Simulation summary

Within r²SCAN+SOC, tetragonal Pt₃W₂Nb in P4/mmm, No. 123 is found to have a unit cell volume (Z = 1) of 93.22 Å³.

monoclinic Sc₄Te₅ in C2/m, No. 12 was studied in r2SCAN, where its unit cell volume (Z = 2) equals 502.7 Å³.

pyrochlore La2Ti2O7 in Fd-3m was studied in PW91, where its unit cell volume equals 1157 Å³, its number of atoms in the cell equals 88 and its volume per atom equals 13.15 Å³.

zinc-blende GeC was studied in PBEsol, where its unit cell volume equals 95.05 Å³, its number of formula units Z equals 4 and its volume per atom equals 11.88 Å³.

trigonal Al₄Ga₄Se₇S in P3m1, No. 156 was studied in HSE06+D3, where its unit cell volume equals 396.6 Å³ and its number of atoms in the cell equals 16.

rhombohedral Li₄BaP₂ in R-3m, No. 166 was studied in SCAN+rVV10 (remark: doubtful: the cell isn't fully relaxed), where its unit cell volume (hexagonal axes, 21 atoms) equals 396.8 Å³.

Within r2SCAN, YTa2Ga2 in I4/mmm is found to have a unit cell volume of 196.0 Å³ and a number of atoms in the cell of 10.

BaRhAu2 in R-3m was studied in LDA, where its unit cell volume (hexagonal axes, Z = 3) equals 287.9 Å³.

Within PET-OMat-S (machine-learned potential), MgCd2Zn2O5 in Cm is found to have a unit cell volume of 280.7 Å³ and a number of formula units Z of 2.

tetragonal Nb₂PbLi₂O₇ in I4/mmm, No. 139 was studied in SevenNet-0 (machine-learned potential), where its unit cell volume (24 atoms) equals 298.6 Å³ and its volume per atom equals 12.44 Å³.

L12 FeNi3 in Pm-3m was studied in PBEsol, where its unit cell volume equals 42.42 Å³ and its number of atoms in the cell equals 4.

Within PBE, hexagonal LaH₂F in P6/mmm, No. 191 is found to have a unit cell volume of 70.65 Å³, a number of atoms in the cell of 4 and a volume per atom of 17.66 Å³.

Within r2SCAN, orthorhombic La₂Sr₂O₅ in Cmcm, No. 63 is found to have a unit cell volume of 629.6 Å³ and a number of atoms in the cell of 36.

Sr2PdPtBi2 in Pc was studied in r2SCAN, where its unit cell volume (Z = 2) equals 344.3 Å³ and its volume per atom equals 28.69 Å³.

Within PBEsol, rhombohedral AlGa in R-3m, No. 166 is found to have a unit cell volume (hexagonal axes) of 100.3 Å³ and a number of formula units Z of 3.

Within SevenNet-0 (machine-learned potential), trigonal Sr₃O₂Se in P-3m1, No. 164 is found to have a unit cell volume (Z = 1) of 129.5 Å³.

Within r2SCAN, monoclinic Al₂InAs₂Sb in Pm, No. 6 is found to have a unit cell volume of 318.7 Å³ and a number of formula units Z of 2.

Within r2SCAN, monoclinic IrSc₂Ge₂ in C2/m, No. 12 is found to have a unit cell volume of 362.4 Å³ and a number of atoms in the cell of 20.

Within r2SCAN, Pb2SnSTe2 in P-3m1 is found to have a unit cell volume of 186.9 Å³, a number of formula units Z of 1 and a volume per atom of 31.15 Å³.

monoclinic FePbBr₄ in C2/m, No. 12 was studied in r²SCAN+U+rVV10, where its unit cell volume (12 atoms) equals 365.5 Å³.

orthorhombic CdSnO₂ in Aem2, No. 39 was studied in LDA, where its unit cell volume equals 234.1 Å³ and its number of formula units Z equals 4.

Within SevenNet-0+D3(BJ) (machine-learned potential), tetragonal AlSc₂YN₄ in I-4m2, No. 119 is found to have a unit cell volume of 185.2 Å³ and a number of formula units Z of 2.

Within r²SCAN+U, orthorhombic TiMg₁₄CaO₁₆ in Pmmm, No. 47 is found to have a unit cell volume of 312.3 Å³, a number of atoms in the cell of 32 and a volume per atom of 9.760 Å³.

cubic Cs₂GeI₆ in Fm-3m, No. 225 was studied in HSE06, where its unit cell volume equals 1634 Å³ and its number of atoms in the cell equals 36.

orthorhombic Pd₂LaAs₂ in Fmmm, No. 69 was studied in r²SCAN+rVV10, where its unit cell volume equals 386.4 Å³ and its number of atoms in the cell equals 20.

Within PET-OMat-S (machine-learned potential), hexagonal ZrP in P6₃/mmc, No. 194 is found to have a unit cell volume (4 atoms) of 76.26 Å³.

rhombohedral Fe₂PBr in R3m, No. 160 was studied in PBEsol, where its unit cell volume (hexagonal axes, 12 atoms) equals 212.5 Å³.

tetragonal Al₄AuPt in P4/mmm, No. 123 was studied in r2SCAN, where its unit cell volume equals 105.7 Å³ and its number of atoms in the cell equals 6.

KLaSn2O6 in P4/mmm was studied in vdW-DF-cx, where its unit cell volume (10 atoms) equals 138.5 Å³.

PaFeSb in F-43m was studied in r2SCAN, where its unit cell volume (12 atoms) equals 255.4 Å³ and its volume per atom equals 21.28 Å³.

orthorhombic Y₂PBrCl₂ in Pmmm, No. 47 was studied in PBEsol, where its unit cell volume (Z = 1) equals 161.4 Å³.

Within r2SCAN, NaN3 in Cm is found to have a unit cell volume of 112.4 Å³, a number of formula units Z of 2 and a volume per atom of 14.05 Å³.